First-principles data

At the r²SCAN level, ErBe3P3 in R-3 shows a hole eff. mass (ab plane) of 0.29 m0 and a mh* along c of 0.52 m0. According to r2SCAN+rVV10, AgPb5Cl12 in C2/m has an effective mass of holes at 3° to the a-axis of 20 m0. At the r2SCAN+rVV10 level, BaSrPI in R3m shows a hole eff. mass (ab plane) of 3.5 m0 and a mh* along c of 11 m0. At the r2SCAN+rVV10 level, In2NbCl6 in P2_1/c shows a hole mass along the b-axis of 4.5 m0 and a mh* (4° from c) of 20 m0. According to r²SCAN, Na2Mn2SnS6 in C2/m has an effective mass of holes at 6° to the a-axis of 1.8 m0, a hole eff. mass (6° from ab-plane normal) of 8.4 m0 and a hole mass along the b-axis of 10 m0. At the r2SCAN+U+rVV10 level, CsTlMnCl4 in P2_1/m shows a hole mass along the b-axis of 0.77 m0 and an effective mass of holes in the a direction of 13 m0. At the r2SCAN+U level, CoMnSc2O6 in P2_1/c shows an effective mass of holes in the a direction of 1.1 m0, a hole mass along the b-axis of 1.4 m0 and a mh* (⊥ ab plane) of 37 m0. According to r2SCAN+rVV10, C12H16Cl2N4Ni in P2_1/c has a hole mass along the b-axis of 11 m0, a mh* (2° from c) of 13 m0 and a hole effective mass at 2° from the normal to the bc plane of 36 m0.